crystal & symmetry & functional & remark & result \\
\hline
europium tin iodide EuSnI4 & P2/m & r2SCAN+rVV10 & - & local magnetic moment on Eu 6.92 μB \\
ordered SrMg1.5Zn0.5 & R-3m & r²SCAN & - & Sr-4d N(EF) per eV per Sr atom 1.22; Zn-3d N(EF) per eV per Zn atom 0.005 \\
zirconium nickel ruthenium antimonide Zr2NiRuSb2 & I-42d & r2SCAN + SOC & The undoped crystal's own electrons and holes change the coefficient by 10 μV/K or more up to 10¹⁸ per cm³ at 600 K and up to 10¹⁹ at 900 K, and the second set's often at heavier doping and lower temperature too. Those values, of which some even have their sign reversed, hang on the gap, and on giving electrons and holes the same relaxation time. HSE06 gives these bands a gap of 0.83 eV & intrinsic Seebeck coefficient at 600 K -78 μV K⁻¹; intrinsic Seebeck coefficient at 900 K -102 μV K⁻¹ \\
PdAs2 (111)/SnSb2Te4 (0001) stack & - & r2SCAN+rVV10 & this method failed a lab check: work of separation & ideal work of separation (W_sep) 0.81 J/m2 \\